DFT results

Ba3ZnGe3 (C2/m) by r2SCAN => states at the Fermi level per eV per atom of its element (Ba 5d) 0.15, states at the Fermi level per eV per atom of its element (Zn 3d) 0.002, states at the Fermi level per eV per atom of its element (Ge 4s) 0.016, states at the Fermi level per eV per atom of its element (Ge 4p) 0.088
orthorhombic BaAuSn4 (Cmcm) by r2SCAN => states at the Fermi level per eV per atom of its element (Ba 5d) 0.33, states at the Fermi level per eV per atom of its element (Au 5d) 0.094, states at the Fermi level per eV per atom of its element (Sn 5s) 0.069, states at the Fermi level per eV per atom of its element (Sn 5p) 0.50
PuB2 (P6/mmm) by r2SCAN => states at the Fermi level per eV per atom of its element (Pu 6d) 0.29, states at the Fermi level per eV per atom of its element (Pu 5f) 1.45, states at the Fermi level per eV per atom of its element (B 2p) 0.23
Sc3NiAl2 (P4/mmm) by r2SCAN => states at the Fermi level per eV per atom of its element (Sc 3d) 0.46, states at the Fermi level per eV per atom of its element (Ni 3d) 0.51, states at the Fermi level per eV per atom of its element (Al 3p) 0.21
monoclinic K5Ce2(SO4)6·H2O (Cc) by r2SCAN+U => states at the Fermi level per eV per atom of its element (Ce 5d) 0.015, states at the Fermi level per eV per atom of its element (Ce 4f) 5.17, states at the Fermi level per eV per atom of its element (H 1s) 0.00, states at the Fermi level per eV per atom of its element (S 3p) 0.001, states at the Fermi level per eV per atom of its element (O 2p) 0.016
tetragonal Sr2Pd4SnAs3 (P-4m2) by r2SCAN => states at the Fermi level per eV per atom of its element (Sr 4d) 0.40, states at the Fermi level per eV per atom of its element (Pd 4d) 0.43, states at the Fermi level per eV per atom of its element (Sn 5s) 0.14, states at the Fermi level per eV per atom of its element (Sn 5p) 0.45, states at the Fermi level per eV per atom of its element (As 4s) 0.063, states at the Fermi level per eV per atom of its element (As 4p) 0.65
Sc6Fe2Zn (Immm) by r2SCAN => states at the Fermi level per eV per atom of its element (Sc 3d) 0.87, states at the Fermi level per eV per atom of its element (Fe 3d) 0.61, states at the Fermi level per eV per atom of its element (Zn 3d) 0.016
hexagonal InSn3 (P-6m2) by r2SCAN => states at the Fermi level per eV per atom of its element (In 5s) 0.14, states at the Fermi level per eV per atom of its element (In 5p) 0.31, states at the Fermi level per eV per atom of its element (Sn 5s) 0.087, states at the Fermi level per eV per atom of its element (Sn 5p) 0.46
tetragonal Ca2IrPt3Si4 (P-4m2) by r2SCAN => states at the Fermi level per eV per atom of its element (Ca 3d) 0.29, states at the Fermi level per eV per atom of its element (Ir 5d) 0.29, states at the Fermi level per eV per atom of its element (Pt 5d) 0.16, states at the Fermi level per eV per atom of its element (Si 3p) 0.29
LaRhGa2Al4 (P4/mmm) by r2SCAN => states at the Fermi level per eV per atom of its element (La 5d) 0.35, states at the Fermi level per eV per atom of its element (La 4f) 0.10, states at the Fermi level per eV per atom of its element (Rh 4d) 0.21, states at the Fermi level per eV per atom of its element (Ga 4s) 0.019, states at the Fermi level per eV per atom of its element (Ga 4p) 0.20, states at the Fermi level per eV per atom of its element (Al 3p) 0.22
Sc4Rh2Cu3 (C2/m) by r2SCAN => states at the Fermi level per eV per atom of its element (Sc 3d) 0.62, states at the Fermi level per eV per atom of its element (Rh 4d) 0.28, states at the Fermi level per eV per atom of its element (Cu 3d) 0.087
orthorhombic TiTaZn4 (Pmmm) by r2SCAN => states at the Fermi level per eV per atom of its element (Ti 3d) 1.45, states at the Fermi level per eV per atom of its element (Ta 5d) 0.83, states at the Fermi level per eV per atom of its element (Zn 3d) 0.019
orthorhombic Ni3RhZn4 (Pmmm) by r2SCAN => states at the Fermi level per eV per atom of its element (Ni 3d) 0.32, states at the Fermi level per eV per atom of its element (Rh 4d) 0.24, states at the Fermi level per eV per atom of its element (Zn 3d) 0.010
orthorhombic Mo3Rh3Pd2 (Immm) by r2SCAN => states at the Fermi level per eV per atom of its element (Mo 4d) 1.04, states at the Fermi level per eV per atom of its element (Rh 4d) 0.67, states at the Fermi level per eV per atom of its element (Pd 4d) 0.44
tetragonal Ti5Mo (P4/mmm) by r2SCAN => states at the Fermi level per eV per atom of its element (Ti 3d) 1.29, states at the Fermi level per eV per atom of its element (Mo 4d) 1.26
orthorhombic La5Ni2Ga3 (Cmcm) by r2SCAN => states at the Fermi level per eV per atom of its element (La 5d) 0.97, states at the Fermi level per eV per atom of its element (La 4f) 0.10, states at the Fermi level per eV per atom of its element (Ni 3d) 0.55, states at the Fermi level per eV per atom of its element (Ga 4s) 0.021, states at the Fermi level per eV per atom of its element (Ga 4p) 0.45
monoclinic Sc6Si2TeSe3 (C2/m) by r2SCAN => states at the Fermi level per eV per atom of its element (Sc 3d) 0.57, states at the Fermi level per eV per atom of its element (Si 3p) 0.072, states at the Fermi level per eV per atom of its element (Te 5s) 0.003, states at the Fermi level per eV per atom of its element (Te 5p) 0.072, states at the Fermi level per eV per atom of its element (Se 4p) 0.046
tetragonal Hf5PdZn4 (P4/mmm) by r2SCAN => states at the Fermi level per eV per atom of its element (Hf 5d) 0.63, states at the Fermi level per eV per atom of its element (Pd 4d) 0.36, states at the Fermi level per eV per atom of its element (Zn 3d) 0.009
tetragonal Sr2CoTiO6 (P4/mmm) by r2SCAN+U => states at the Fermi level per eV per atom of its element (Sr 4d) 0.001, states at the Fermi level per eV per atom of its element (Co 3d) 0.14, states at the Fermi level per eV per atom of its element (Ti 3d) 0.021, states at the Fermi level per eV per atom of its element (O 2p) 0.088
hexagonal V2GaC (P63/mmc) by r2SCAN => states at the Fermi level per eV per atom of its element (V 3d) 1.04, states at the Fermi level per eV per atom of its element (Ga 4s) 0.002, states at the Fermi level per eV per atom of its element (Ga 4p) 0.13, states at the Fermi level per eV per atom of its element (C 2p) 0.046
tetragonal LaAg2As2 (I4/mmm) by r2SCAN => states at the Fermi level per eV per atom of its element (La 5d) 0.48, states at the Fermi level per eV per atom of its element (La 4f) 0.15, states at the Fermi level per eV per atom of its element (Ag 4d) 0.091, states at the Fermi level per eV per atom of its element (As 4s) 0.031, states at the Fermi level per eV per atom of its element (As 4p) 0.52
hexagonal Ca5Mg19Si12 (P-62m) by r2SCAN => states at the Fermi level per eV per atom of its element (Ca 3d) 0.078, states at the Fermi level per eV per atom of its element (Si 3p) 0.17
rhombohedral Sc4MgRh2Ga (R-3m) by r2SCAN => states at the Fermi level per eV per atom of its element (Sc 3d) 0.60, states at the Fermi level per eV per atom of its element (Rh 4d) 0.30, states at the Fermi level per eV per atom of its element (Ga 4s) 0.041, states at the Fermi level per eV per atom of its element (Ga 4p) 0.23
rhombohedral NiIr4 (R-3m) by r2SCAN => states at the Fermi level per eV per atom of its element (Ni 3d) 1.33, states at the Fermi level per eV per atom of its element (Ir 5d) 0.89
orthorhombic BaCu3Al2 (Cmcm) by r2SCAN => states at the Fermi level per eV per atom of its element (Ba 5d) 0.83, states at the Fermi level per eV per atom of its element (Cu 3d) 0.10, states at the Fermi level per eV per atom of its element (Al 3p) 0.50
rhombohedral SrGe2 (R-3m) by r2SCAN => states at the Fermi level per eV per atom of its element (Sr 4d) 0.23, states at the Fermi level per eV per atom of its element (Ge 4s) 0.012, states at the Fermi level per eV per atom of its element (Ge 4p) 0.048
Nb3RhN (Cmcm) by r2SCAN => states at the Fermi level per eV per atom of its element (Nb 4d) 0.92, states at the Fermi level per eV per atom of its element (Rh 4d) 0.69, states at the Fermi level per eV per atom of its element (N 2p) 0.074
monoclinic ScTa2(P2O7)3 (P21/c) by r2SCAN => states at the Fermi level per eV per atom of its element (Sc 3d) 0.013, states at the Fermi level per eV per atom of its element (Ta 5d) 1.43, states at the Fermi level per eV per atom of its element (P 3p) 0.027, states at the Fermi level per eV per atom of its element (O 2p) 0.034
Ti2RhPd5 (Pbam) by r2SCAN => states at the Fermi level per eV per atom of its element (Ti 3d) 0.27, states at the Fermi level per eV per atom of its element (Rh 4d) 0.83, states at the Fermi level per eV per atom of its element (Pd 4d) 0.36
orthorhombic CaLaCo2 (Amm2) by r2SCAN => states at the Fermi level per eV per atom of its element (Ca 3d) 0.19, states at the Fermi level per eV per atom of its element (La 5d) 0.37, states at the Fermi level per eV per atom of its element (La 4f) 0.052, states at the Fermi level per eV per atom of its element (Co 3d) 0.39
monoclinic Ni3IrSb8 (P2/m) by r2SCAN => states at the Fermi level per eV per atom of its element (Ni 3d) 0.32, states at the Fermi level per eV per atom of its element (Ir 5d) 0.26, states at the Fermi level per eV per atom of its element (Sb 5s) 0.047, states at the Fermi level per eV per atom of its element (Sb 5p) 0.29
cubic Ni3In (Pm-3m) by r2SCAN => states at the Fermi level per eV per atom of its element (Ni 3d) 0.75, states at the Fermi level per eV per atom of its element (In 5s) 0.11, states at the Fermi level per eV per atom of its element (In 5p) 0.14